Computed values

Q: What does anisotropic Eliashberg theory in r2SCAN give for Ti<sub>4</sub>ScN<sub>5</sub> [#139] (spin-orbit: if heavy)?
A: The superconducting transition temperature from anisotropic Eliashberg theory in r2SCAN, including any correction for spin-orbit coupling is 12.4 K.

Q: What does DFT (PBEsol) give for SnZrYC [#186]?
A: The average DOS within approximately ±0.2 eV of the Fermi level is 0.262 states/eV per atom, the isotropic shear modulus μ (Hill approximation) is 72.69 GPa, the Young's modulus (Voigt–Reuss–Hill average) is 178.8 GPa, the elastic modulus C<sub>11</sub> is 211.7 GPa, the elastic modulus C<sub>12</sub> is 60.26 GPa and the elastic modulus C<sub>13</sub> is 60.59 GPa.

Q: What does r2SCAN meta-GGA give for the V<sub>2</sub>Ta<sub>2</sub>C<sub>3</sub> (100) surface [#12] (outermost layer a half layer of C, subsurface Ta)?
A: The E<sub>surf</sub> is 3.19 J/m^2.

Q: What does HSE06 hybrid DFT give for the Mo<sub>Ba</sub> defect in tetragonal TiBaO<sub>3</sub> [#99] (remark: By its imaginary polar vibration the perfect crystal would distort at 0 K, and these numbers are for the undistorted form)?
A: The transition level ε(4+/3+) measured from the VBM is 1.77 eV, the transition level ε(4+/3+) measured down from the CBM is 1.58 eV, the transition level ε(3+/2+) measured from the VBM is 2.08 eV and the transition level ε(3+/2+) measured down from the CBM is 1.28 eV.

Task: estimate the r2SCAN meta-GGA result for Nb<sub>5</sub>YK<sub>2</sub>O<sub>15</sub> [#65].
Answer: average volume of potassium atoms by Bader partitioning 19.1 Å^3, average volume of yttrium atoms by Bader partitioning 12.0 Å^3, average volume of niobium atoms by Bader partitioning 9.0 Å^3 and average volume of oxygen atoms by Bader partitioning 14.2 Å^3

Q: What does r2SCAN meta-GGA give for Cu3Sn4 [C2/m] (+2.25% shear strain between [100] and [010])?
A: The nearest-neighbor distance averaged over all atoms is 2.663 Å, the shortest Cu–neighbor distance in the first coordination shell is 2.647 Å and the maximum first-shell Cu–neighbour separation r<sub>max</sub> is 2.847 Å.

Q: What does r2SCAN+rVV10 give for AsO2 [Pnma]?
A: The shortest As–O bond length is 1.63 Å.

Task: estimate the r2SCAN meta-GGA result for Y<sub>5</sub>BS<sub>4</sub> [#87].
Answer: magnitude of C<sub>Q</sub>(S) 2.32 MHz and highest-frequency S NQR line 1.20 MHz